[r2SCAN+SOC] bowieite (Rh2S3) (remark: The undoped crystal's own electrons and holes change the coefficient by 10 μV/K or more up to 10¹⁹ per cm³ at 600 K and up to 10²⁰ at 900 K, and the second set's often at heavier doping and lower temperature too. Those values hang on the gap, and on giving electrons and holes the same relaxation time. r2SCAN usually makes a gap too narrow): undoped a-axis Seebeck coefficient at room temperature = -345 uV/K, undoped a-axis Seebeck coefficient at 600 K = -67 uV/K, undoped a-axis Seebeck coefficient at 900 K = 57 uV/K, thermoelectric power of the undoped crystal parallel to the b axis at room temperature = 525 uV/K, thermoelectric power of the undoped crystal parallel to the b axis at 600 K = 112 uV/K
[r2SCAN+SOC] As2Te2S (space group R-3m, no. 166) (remark: The undoped crystal's own electrons and holes change the coefficient by 10 μV/K or more up to 10¹⁸ per cm³ at 600 K and up to 10¹⁹ at 900 K, and the second set's often at heavier doping and lower temperature too. Those values hang on the gap, and on giving electrons and holes the same relaxation time. r2SCAN usually makes a gap too narrow. HSE06 gives these bands a gap of 0.81 eV): intrinsic thermopower at 600 K = -126 uV/K, intrinsic thermopower at 900 K = -75 uV/K